Computed values

Compound, Symmetry, Functional, Remark, Result
Ni₂Rh₄IrPt, P4/mmm, r²SCAN, -, energy above hull (E_hull) 35 meV/atom; cohesion energy 5.50 eV/atom; total DOS at the Fermi energy 1.21 per eV per atom; bare electronic specific heat coefficient γ 22.80 mJ/(mol K²); D_calc 14.26 g/cc; ΔEf with SOC -0.019 eV/atom
amorphous zirconium-molybdenum (51 at.% Zr and 49 at.% Mo), -, r²SCAN, a learned potential made the glass, D(EF) 0.95 per eV per atom; band-structure Sommerfeld coefficient γ_band 2.6 ×10⁻⁴ k_B/K per atom
RuLiO₃, Pmmm, PBEsol+DMFT, -, Sommerfeld constant 20.535 mJ/(mol K²)
Y₆Ru₅Ag, Immm, r²SCAN, -, energy above hull (E_hull) 21 meV/atom; cohesion energy 5.25 eV/atom; total DOS at the Fermi energy 0.52 per eV per atom; bare electronic specific heat coefficient γ 14.9 mJ/(mol K²); D_calc 7.89 g/cc